DFT results

Compound & Space group & Functional & Remark & Result \\
\hline
Ba$_{5}$TlI$_{5}$ & C2/m & r2SCAN+rVV10 & - & field gradient Vzz (Tl) 9.81 ×10²¹ V/m²; field gradient's asymmetry (Tl) 0.77 \\
Cu$_{3}$Pt$_{2}$Pd$_{3}$ & Immm & r2SCAN & - & formation energy -0.1 eV/atom \\
double perovskite UZnSr$_{2}$O$_{6}$ & - & a search for surface states (r2SCAN) & may differ on a face or cut of like energy & theoretical reach of empty surface states into the gap 0.02 eV; theoretical reach of filled surface states into the gap 0.36 eV; theoretical part of the gap that surface states fill 0.38 eV \\
CrHfSi & Pnma & r2SCAN & - & shear modulus 97.1 GPa; Young's modulus 235 GPa; Poisson ratio 0.21; density 9.04 g/cm³; hydrostatic bulk modulus 133 GPa; universal anisotropy index 0.75 \\